DFT results

When Cs₂PdS₂ (Immm, orthorhombic) is calculated with DFT-PBEsol, the formation energy is -0.95 eV/atom.

When ErBiW2O9 (Pnma) is calculated with DFT-HSE06 (remark: 4f levels left out), the calculated band-gap energy is 4.19 eV.

When rock-salt nickel oxide (start: r²SCAN) is calculated with spin-polarised G₀W₀@r2SCAN (with r2SCAN+U's spin-orbit coupling added), the Eg (r²SCAN+G₀W₀+SOC) is 3.65 eV, the conduction band edge spin splitting (r2SCAN+G0W0 with SOC) is 0.00 eV and the energy of the lowest unoccupied d level above the conduction band minimum (G0W0 on r2SCAN, with SOC) is 0.24 eV.

We ran r2SCAN+U+rVV10 on CdCl₅MnTl (C2/c, monoclinic) and found that its V/N is 27.6 Å³ per atom.

When C on O's site in YOF (P21/c) (in the growth that favours it most) is calculated with r2SCAN with HSE06 band edges (remark: further charges may be stable), the formation energy E_f of the defect with charge -2 for a Fermi level at the top of the valence band is 12.13 eV.

We ran DFT-r2SCAN on CrNi₆Sb (P4/mmm, tetragonal) and found that its local magnetic moment on Cr is 2.50 μ_B.

We ran DFT-r2SCAN on Sc6In2O (Fm-3m) and found that its real part of the dielectric constant at a wavelength of 633 nm is 1.8 and its dielectric loss factor ε″ at 633 nm wavelength is 18.

When IrPt₅Se₁₂ (C2/m, monoclinic) is calculated with r2SCAN+rVV10, the formation energy is -0.42 eV/atom.

We ran r2SCAN+rVV10 on ordered Cs₀.₅Rb₀.₅YbBi (P4mm, tetragonal) and found that its me* (∥ ab) is 0.43 m_e and its electron m* (∥ c) is 0.54 m_e.

When a magnesium atom occupying a hafnium lattice site next to a titanium atom occupying a hafnium lattice site in m-hafnium oxide is calculated with DFT-HSE06 (remark: Mg_Hf–Ti_Hf(-4) may not be converged), the ε(-3/-4) − Ev is 5.64 eV and the Ec − ε(-3/-4) is 0.04 eV.

When BiCdIO₂ (P2₁/m, monoclinic) is calculated with r2SCAN+rVV10, the EFG Vzz (I) is 28.4 ×10²¹ V/m², the (Vxx − Vyy)/Vzz at the I site is 0.24, the modulus of the iodine nuclear quadrupole coupling e²Qq/h is 473 MHz and the highest zero-field quadrupole resonance frequency of the I nuclei is 140 MHz.

When Ge₂Li₂ScY (P4̄m2, tetragonal) (temperature: 300) is calculated with Boltzmann equation in the hybrid HSE06, the average lattice thermal conductivity at room temperature (HSE06) is 9.4 W m-1 K-1, the lowest principal lattice thermal conductivity (LTC) at room temperature from an HSE06 phonon BTE calculation is 7.88 W m-1 K-1, the ratio of maximum to minimum directional lattice thermal conductivity at room temperature from the Boltzmann transport equation with HSE06 is 1.29, the average phonon linewidth-to-frequency ratio at room temperature from the Boltzmann transport equation with HSE06 is 0.76 % and the relative coherence contribution to the lattice thermal conductivity at room temperature (BTE, HSE06) is 0.52 %.

When GaNi₆Zr₂ (P3̄m1, trigonal) is calculated with DFT-r2SCAN, the V/N is 13.3 Å³ per atom.

We ran r2SCAN+rVV10 with HSE06 band edges on an interstitial hydrogen atom in Cu₂HgSeSiTe₃ (Cm, monoclinic) and found that its ε(+1/-1) − Ev is 0.38 eV and its Ec − ε(+1/-1) is 0.33 eV.

We ran DFT-HSE06 on ScRhNiCd (F-43m) and found that its lowest zone-centre optic mode frequency (negative when imaginary) is 146.3 cm⁻¹.

When DyPPt (P6̄m2, hexagonal) is calculated with DFT-r2SCAN (remark: metallic, and in good metals electrons carry most of the heat), the bulk-to-shear modulus ratio is 2.65, the longitudinal speed of sound is 4.30 km s⁻¹, the transverse acoustic velocity is 2.16 km s⁻¹, the average acoustic velocity is 2.42 km s⁻¹, the characteristic Debye temperature Θ is 270 K and the κ_min is 0.68 W m-1 K-1.

When iridium(III) bromide (C2/m, monoclinic) is calculated with r2SCAN+rVV10, the first-order pressure coefficient of the electronic gap is -15.9 meV/GPa, the calculated band gap volume deformation potential is 0.37 eV, the calculated volume deformation potential of the minimum direct band gap is 2.09 eV and the hydrostatic bulk modulus is 23.4 GPa.

We ran DFT-r2SCAN on Ag₄Ga₄La₃ (Immm, orthorhombic) and found that its modulus of rigidity (G) is 23.9 GPa, its tensile modulus is 64.3 GPa, its Poisson's ratio ν is 0.35, its ρ is 7.42 g/cm3, its hydrostatic bulk modulus is 65.2 GPa and its A^U is 1.8.

When Sn₄SrTe₆ (P1, triclinic) is calculated with r2SCAN+rVV10, the electron DOS effective mass is 1.6 m_e, the conduction-band effective DOS at room temperature is 5e+19 cm⁻³, the gap to the next-higher conduction band is 0.73 eV, the hole effective mass is 0.53 m_e, the density-of-states mass md* for holes is 0.76 m_e and the VB effective density of states at room temperature is 1.7e+19 cm⁻³.

When BaV4O9 (P2/c) is calculated with r2SCAN+U, the electron occupation of the 5p subshell per barium atom is 5.9, the occupied Ba 5p band center relative to the valence band maximum is -12.08 eV, the electron occupation of the 3d subshell per vanadium atom is 3.0, the occupied V 3d band center relative to the valence band maximum is -3.75 eV, the electron occupation of the 2p subshell per oxygen atom is 4.9 and the occupied O 2p band center relative to the valence band maximum is -4.12 eV.

When CoMgSn (P4/nmm, tetragonal) is calculated with DFT-HSE06 (remark: doubtful), the lowest zone-centre optic mode frequency (negative when imaginary) is -378.5 cm⁻¹.

When neodymium tantalate (C2/c, monoclinic) is calculated with DFT-r2SCAN, the formation energy is -3.50 eV/atom.

When Br₆Tl₂W (Fm3̄m, cubic) is calculated with DFT-PBEsol (remark: without LO-TO splitting), the ω_max(Γ) is 222 cm⁻¹.

We ran r2SCAN+rVV10 with HSE06 band edges on a lithium atom occupying a magnesium lattice site in ordered Mg₀.₅Cd₀.₅Te (P3m1, trigonal) (in the growth that favours it most) and found that its formation energy E_f of the defect with charge +1 for a Fermi level at the top of the valence band is 1.50 eV, its formation energy E_f of the defect with charge 0 for a Fermi level at the top of the valence band is 1.13 eV and its formation energy E_f of the defect with charge -1 for a Fermi level at the top of the valence band is 1.28 eV.